Simulation summary

| Crystal | Symmetry | Functional | Remark | Hole mass (harmonic mean over directions) [m_e] |
|---|---|---|---|---|
| PbAg<sub>2</sub>SnS<sub>4</sub> (lead silver tin sulfide) | I222, orthorhombic | r2SCAN | - | 0.418 |
| LaZrNbO<sub>6</sub> (lanthanum zirconium niobium oxide) | P-31c, trigonal | r2SCAN | doubtful | 1.868 |